formula & symmetry & method & result \\
\hline
Cu2Cr3TiSe8 & R-3m & HSE06 & calculated band-gap energy 0.00 eV \\
trigonal CaMn$_{2}$F$_{6}$ & P$\bar{3}$m1 & r2SCAN+U & shear modulus G 38 GPa; tensile modulus 101 GPa \\
hexagonal Co$_{5}$Ir & P$\bar{6}$2m & r2SCAN+DMFT at 600 K with a fixed double counting & relative resistivity variation (assumed scattering rate 1/τ → 0.1/τ) 40 %; S²σ (paramagnetic, DMFT, T = 600 K) 0.1 μW/(cm K²); electronic contribution to the thermal conductivity of the paramagnetic phase at 600 K (DMFT) 35.0 W/m-K \\
orthorhombic MgCdAs$_{4}$ & F222 & PET-OMAD-S (machine-learned potential) & V/N 24.2 Å3/atom \\